DFT results

| formula | symmetry | theory | result |
|---|---|---|---|
| NaBaO(OH) | P21 | r²SCAN+rVV10 | cell volume 147.3 Å³; number of formula units Z 2 |
| La5LuIn2 | I4/mmm | r2SCAN | cell volume 507.5 Å³; number of atoms in the cell 16 |